DFT results

Crystal	Symmetry	Functional	Result
CoCuGe	P4/nmm, no. 129	DFT (r2SCAN)	permittivity at 633 nm (ε1) -3.7; permittivity at 633 nm (ε2) 23
CsBaFe2Cl8	C2/m, no. 12	DFT (r2SCAN)	Curie Weiss temperature 13 K